DFT results

amorphous HfO2–crystalline Ni interface, with 7 interfacial O atoms per nm² | r2SCAN with HSE06 band edges (remark: a learned potential made the glass; doubtful) | p-SBH 2.014 eV
CaGa2As2 [R-3m] | r2SCAN | m* of holes parallel to the (001) plane 0.35 m₀ | hole effective mass along c 0.044 m₀